formula & space group & case & functional & electronic heat capacity coefficient γ [mJ/(mol K²)] \\
\hline
Ti5VSn2O2 & Amm2 & at 6 GPa & PBEsol+DMFT & 22.24 \\
orthorhombic HfTi2Ga & Pmmm & - & PBEsol+DMFT & 12.908 \\
Co6SiSb & P4/mmm & -0.75% uniaxial strain along [001] & PBEsol+DMFT & 60.280 \\
orthorhombic Pd6AgAl2 & Fmmm & - & PBEsol+DMFT & 6.147 \\